Calculated properties

ordered Sn<sub>0.2</sub>Si<sub>0.8</sub>C (space group No. 119) by PET-OMAD-S (machine-learned potential) => volume per atom 11.3 Å3/atom
BiRuO<sub>4</sub> (space group No. 15) by HSEsol => magnetization M 0.00 Bohr magnetons per atom